{"formula": "δ-tantalum(III) nitride", "sg": "Fm-3m, #225", "xc": "r2SCAN+rVV10", "density [g/cm³]": 15.34, "energy above competing phases [meV/atom]": 384, "cohesive energy [eV/atom]": 7.62, "states at Fermi level [per eV per atom]": 0.36, "measured": "density 15.6 g/cm³ (δ, fcc); TaN (hexagonal, P-62m): cohesive energy 7.8 eV per atom (atomization enthalpy at 298 K, thermochemical cycle)"}
{"formula": "Lu2Au2In", "sg": "P4/mbm", "xc": "r2SCAN", "density [g/cm³]": 12.90, "energy above competing phases [meV/atom]": -14, "cohesive energy [eV/atom]": 4.45, "states at Fermi level [per eV per atom]": 0.47}